{"formula": "monoclinic BiScO3(111) surface", "case": "half a plane of O termination above Bi", "xc": "r2SCAN", "outward shift δz of outer O atoms with respect to mid-slab [Å]": -0.09}
{"formula": "cubic SrHfO3", "sg": "Pm-3m", "case": "(210) surface, ending in half a plane of SrO over HfO2", "xc": "r2SCAN", "outward shift δz of outer Sr atoms with respect to mid-slab [Å]": -0.45, "outward shift δz of outer O atoms with respect to mid-slab [Å]": -0.25}
{"formula": "Cr(100) surface", "sg": "Im-3m, #229", "case": "Cr termination above Cr", "xc": "r2SCAN", "outward shift δz of outer Cr atoms with respect to mid-slab [Å]": 0.02}
{"formula": "TbNiAl2(001) surface", "sg": "Cmcm, #63", "case": "Al termination above TbNi", "xc": "r2SCAN", "outward shift δz of outer Al atoms with respect to mid-slab [Å]": -0.12}
{"formula": "Cr3Ga", "sg": "Pm-3n", "case": "(100) surface, ending in half a plane of Cr over Cr2Ga", "xc": "r2SCAN", "outward shift δz of outer Cr atoms with respect to mid-slab [Å]": -0.04}
{"formula": "Nd3BeCrS7(10-10) surface", "sg": "P6_3, #173", "case": "Nd termination above S, S and BeS", "xc": "r2SCAN", "outward shift δz of outer Nd atoms with respect to mid-slab [Å]": -0.27}
{"formula": "Cu2HgSiSe4(101) surface", "sg": "I-42m, #121", "case": "half a plane of Hg termination above Se", "xc": "r2SCAN", "outward shift δz of outer Hg atoms with respect to mid-slab [Å]": -1.08}
{"formula": "MnPdSi(20-21) surface", "sg": "P-62m, #189", "case": "half a plane of Pd termination above MnSi, pattern: 2 of 2 that end so", "xc": "r2SCAN", "outward shift δz of outer Pd atoms with respect to mid-slab [Å]": -0.24}
{"formula": "C3H4KN3OS3(101) surface", "sg": "P-1, #2", "case": "NS3 termination above C3H3N", "xc": "r2SCAN+rVV10", "outward shift δz of outer N atoms with respect to mid-slab [Å]": -0.21}
{"formula": "La6PtAg5(010) surface", "sg": "Cmmm, #65", "case": "Ag termination above Ag and 2 La", "xc": "r2SCAN", "outward shift δz of outer Ag atoms with respect to mid-slab [Å]": -0.41}
{"formula": "Y2O2(CN2)", "sg": "P6_3/mmc, #194", "case": "(10-11) surface, O termination above N", "xc": "r2SCAN", "outward shift δz of outer O atoms with respect to mid-slab [Å]": 0.35}